Calculated properties

V2NH (P-3m1) by DFT-PBEsol → average volume per atom 8.0 Å³ per atom
Ca2OSe (P4/nmm) by MS1 → average volume per atom 21.3 Å³ per atom
In6ReO12 (R-3) by DFT-r2SCAN → average volume per atom 12.3 Å³ per atom
Ta2W5 intermetallic (R-3m) by DFT-r2SCAN → average volume per atom 16.4 Å³ per atom